Simulation summary

## Mg6MnS8V [Fm-3m, cubic]
GGA-PBE results
density: 3.02 g/cm³
energy above competing phases: 62 meV/atom
cohesive energy: 3.89 eV/atom

## CsCl-type GdZn
GGA-PBE results
density: 7.88 g/cm³
energy above competing phases: -63 meV/atom
cohesive energy: 2.75 eV/atom
states at Fermi level: 1.05 per eV per atom
lab value: density = 7.923 g/cm³ (CsCl type, powder, 302 K, X-ray diffraction)

## orthorhombic CoErO3
r2SCAN meta-GGA results
density: 9.11 g/cm³
energy above competing phases: -19 meV/atom

## AsScTc2 [Cmcm, orthorhombic]
r2SCAN meta-GGA results
density: 8.26 g/cm³
energy above competing phases: 361 meV/atom
cohesive energy: 5.29 eV/atom
states at Fermi level: 0.65 per eV per atom

## Y2PBr2 [P-3m1]
rev-vdW-DF2 results
density: 4.59 g/cm³
energy above competing phases: -73 meV/atom
states at Fermi level: 0.26 per eV per atom

## AgCl3Cs2 [P6_3/mmc, hexagonal]
r2SCAN+rVV10 results
density: 3.68 g/cm³
energy above competing phases: 110 meV/atom
cohesive energy: 3.13 eV/atom

## MnSbZn [P2_1/m, monoclinic]
r2SCAN+rVV10 results
density: 7.24 g/cm³
energy above competing phases: 34 meV/atom
cohesive energy: 2.78 eV/atom
states at Fermi level: 0.39 per eV per atom
lab value: MnSbZn (ZrSiSe type, P4/nmm): density = 7.11 g/cm³ (refined occupancies Mn 0.889, Zn 0.942, X-ray diffraction)

## CaSnSr [P-62m, hexagonal]
r2SCAN meta-GGA results
density: 3.88 g/cm³
energy above competing phases: 31 meV/atom
cohesive energy: 3.16 eV/atom

## La3S4 [I-43d, cubic]
r2SCAN meta-GGA results
density: 5.39 g/cm³
energy above competing phases: 25 meV/atom
cohesive energy: 5.84 eV/atom
states at Fermi level: 0.94 per eV per atom
lab value: density = 5.44 g/cm³ (x-ray), cohesive energy = 971.2 kcal/mol

## B6GdV2 [Immm, orthorhombic]
GGA-PBE results
density: 6.17 g/cm³
energy above competing phases: 30 meV/atom
cohesive energy: 6.46 eV/atom
states at Fermi level: 0.41 per eV per atom

## Cl6KMnTl [Pc, monoclinic]
r2SCAN+rVV10 results
density: 3.61 g/cm³
energy above competing phases: 88 meV/atom
cohesive energy: 3.08 eV/atom

## Sr5Hg7Ti12O36 [Immm]
r2SCAN meta-GGA results
density: 7.15 g/cm³
energy above competing phases: 41 meV/atom

## ilmenite MgO3Ti
r2SCAN meta-GGA results
density: 3.90 g/cm³
energy above competing phases: -20 meV/atom
cohesive energy: 6.22 eV/atom
lab value: density = 4.05 g/cm³ (geikielite, natural mineral, specific gravity)

## Nowotny–Juza LiPZn
r2SCAN meta-GGA results
density: 3.69 g/cm³
energy above competing phases: -132 meV/atom

## Ca2Sn [P-62m]
r2SCAN meta-GGA results
density: 3.40 g/cm³
energy above competing phases: 30 meV/atom
cohesive energy: 3.21 eV/atom
lab value: Ca2Sn (Pnma): density = 3.47 g/cm³ (single crystal, 273 K)

## CoNa2Se2 [Ibam, orthorhombic]
r2SCAN meta-GGA results
density: 3.81 g/cm³
cohesive energy: 3.29 eV/atom

## CaH6NiO6 [R3, rhombohedral]
r2SCAN+rVV10 results
density: 2.90 g/cm³
energy above competing phases: 32 meV/atom
cohesive energy: 4.10 eV/atom

## EuP2Zr [R-3m, rhombohedral]
r2SCAN meta-GGA results
density: 5.84 g/cm³
energy above competing phases: -115 meV/atom
cohesive energy: 5.22 eV/atom
states at Fermi level: 0.49 per eV per atom

## OsPdSn2Ta2 [P-4m2, tetragonal]
r2SCAN+rVV10 results
density: 12.54 g/cm³
energy above competing phases: 105 meV/atom
cohesive energy: 6.37 eV/atom

## Rb2SnBr5Cl [Cm]
vdW-DF3-opt2 results
density: 4.13 g/cm³
energy above competing phases: 33 meV/atom

## BaMg3Pt2 [P6/mmm, hexagonal]
r2SCAN meta-GGA results
density: 7.35 g/cm³
cohesive energy: 3.73 eV/atom
states at Fermi level: 0.36 per eV per atom

## IrSiV [Pnma, orthorhombic]
r2SCAN meta-GGA results
density: 10.69 g/cm³
energy above competing phases: -119 meV/atom
cohesive energy: 6.29 eV/atom
states at Fermi level: 0.07 per eV per atom

## LuTa4B4 [Immm]
GGA-PBE results
density: 13.37 g/cm³
cohesive energy: 7.44 eV/atom
states at Fermi level: 0.59 per eV per atom

## brucite-type H2MnO2
r2SCAN+rVV10 results
density: 3.41 g/cm³
energy above competing phases: 3 meV/atom
cohesive energy: 4.18 eV/atom
lab value: density = 3.3 g/cm³ (pyrochroite)